{"compound": "Li2SrOsCl8", "space_group": "P-1", "method": "r²SCAN+rVV10", "splitting between the top valence band and the next same-spin band [eV]": 0.43}